Lu2NbVO8 [C2], at 4.5 GPa
functional: r2SCAN
median energy of the optical transitions: 7.683 eV

orthorhombic copper zinc silicon selenide
functional: LDA
median energy of the optical transitions: 4.128 eV

ST12 silicon
functional: HSE06
median energy of the optical transitions: 3.746 eV

Sr₂SH₂ [No. 164], applied [11̄00]–[0001] shear of +2.25%
functional: PBEsol
median energy of the optical transitions: 6.349 eV
energy relative to the unstrained cell: 1.026 meV/atom
shear stress: 0.722 GPa

Ag₂MgCaCs₂S₄ [No. 21]
functional: r2SCAN
median energy of the optical transitions: 6.216 eV